{"compound": "CaZn4Al2", "space_group": "No. 139", "method": "r2SCAN", "Re(ε) at 633 nm": -21, "imaginary relative permittivity (2nk) at 633 nm": 30}
{"compound": "Rb2NaLuI6", "space_group": "No. 225", "method": "r²SCAN+rVV10", "closest Lu–I contact distance [angstrom]": 2.94, "closest Na–I contact distance [angstrom]": 3.05, "closest Rb–I contact distance [angstrom]": 4.23}
{"compound": "In2Al6P5As3", "space_group": "P3m1", "system": "neutral In vacancy (next to 4 P), 64-atom cell", "method": "SCAN", "remark": "doubtful", "M_tot per cell [Bohr magnetons]": 1.072}
{"compound": "(100)-oriented BaMnIrAs2 surface", "space_group": "No. 119", "system": "film 3.9 angstroms in thickness", "method": "optB86b-vdW+SOC", "remark": "not the ground state; doubtful: it includes the strain energy of another functional's geometry", "γ_surf [J m-2]": 1.08}
{"compound": "YbPd", "space_group": "No. 62", "method": "r2SCAN", "net magnetic moment μ [μ_B/atom]": 0.00}
{"compound": "Ti2V4Si3C3", "space_group": "No. 15", "method": "r2SCAN", "Ti 3d PDOS per atom integrated over occupied states": 2.9, "DOS-weighted average of E − EF over occupied Ti 3d states [eV]": -2.89, "V 3d PDOS per atom integrated over occupied states": 3.9, "DOS-weighted average of E − EF over occupied V 3d states [eV]": -2.87, "Si 3p PDOS per atom integrated over occupied states": 2.9, "DOS-weighted average of E − EF over occupied Si 3p states [eV]": -4.03}
{"compound": "Nb7Co6 μ phase", "method": "r2SCAN", "root-mean-square displacement of niobium along the c axis at 298 K [angstrom]": 0.068, "root mean square atomic displacement (Nb, ⊥ c, 298 K) [angstrom]": 0.069, "root-mean-square displacement of cobalt along the c axis at 298 K [angstrom]": 0.074, "root mean square atomic displacement (Co, ⊥ c, 298 K) [angstrom]": 0.066}
{"compound": "amorphous tantalum silicon aluminum oxide (Si/(Ta+Si+Al) = 0.23, Al/(Ta+Si+Al) = 0.08)", "method": "r²SCAN+rVV10", "remark": "a learned potential made the glass; this method failed its lab check; its conductivities tend to be low", "AF thermal conductivity at 300 K [W m-1 K-1]": 0.607, "thermal diffusivity D at T = 300 K [mm²/s]": 0.300}